## F32NaPa4Tl11 (Amm2, #38)
PBE0 results
total spin moment: 0.00 μB per formula unit

## perovskite O3RuY
r²SCAN+rVV10 results
remark: other calculations of this phase find no net moment
total spin moment: 1.0 μB/formula unit

## FeNbSb (F-43m, #216)
r²SCAN+rVV10 results
total magnetic moment: 0.00 μB per formula unit

## BiMn2Pt9 (P4/mmm, #123)
r2SCAN results
total spin moment: 10.07 μB per formula unit

## CN3P (P3, #143)
r²SCAN+rVV10 results
remark: the magnetic order is undecided
magnetic moment per formula unit: 0.13 μB

## AcNa2PaSe4 (P2/m, #10)
r²SCAN+rVV10 results
total spin moment: 0.00 μB per formula unit

## Al4Fe3 (C2/m, #12)
r2SCAN results
total magnetic moment: 0.00 μB/formula unit

## NiO6Sm2Zn (C2/m, #12)
r2SCAN results
remark: another spin order may be lower
net moment: 10.0 μB/formula unit

## Sr2CuTeO6 (I4/m)
PBE+U+D3(BJ) results
remark: other calculations of this phase find no net moment
magnetic moment: 1.0 μB/formula unit

## B6Ba2Ir3Os3Sr (F222, #22)
r2SCAN results
net moment: 0.00 μB/formula unit

## N5O2Zr5 (C2/m, #12)
r2SCAN results
net magnetic moment: 0.00 μB/formula unit

## BCsH4O4 (P4212, #90)
r2SCAN results
magnetic moment: 0.00 μB/formula unit

## Br3Cl2O4Sc (C2, #5)
r2SCAN results
net magnetic moment: 0.00 μB per formula unit

## Ge3SiTe4 (Pm-3m, #221)
r²SCAN+rVV10 results
total magnetic moment: 0.00 μB per formula unit

## Mo2O7Si (P2, #3)
r²SCAN+rVV10 results
remark: the magnetic order is undecided
total magnetic moment: 0.36 μB/formula unit

## CsMo2O8V (P-3m1, #164)
HSE06 results
remark: other calculations of this phase find no net moment
magnetic moment per formula unit: 2.00 μB

## Mg5Ni5Sb (P3m1, #156)
r2SCAN results
total spin moment: 0.00 μB per formula unit

## Fe2Ni7Pt3 (C2/m, #12)
r²SCAN+rVV10 results
remark: another spin order may be lower
total magnetic moment per formula unit: 13.13 μB

## MgTe (P63/mmc, #194)
r²SCAN+rVV10 results
magnetic moment: 0.00 μB/formula unit

## LaO8ReS (I-4m2, #119)
r2SCAN results
magnetic moment: 0.00 μB per formula unit

## Bi2CaCl2 (R-3m, #166)
rev-vdW-DF2 results
net moment: 0.00 μB per formula unit

## BrNa3O antiperovskite
r2SCAN results
net moment: 0.00 μB per formula unit

## F6HfRb2 (Fm-3m, #225)
r2SCAN results
net moment: 0.00 μB per formula unit

## Co3Cu5 (P2/m, #10)
LDA results
remark: another spin order may be lower
total magnetic moment: 4.71 μB per formula unit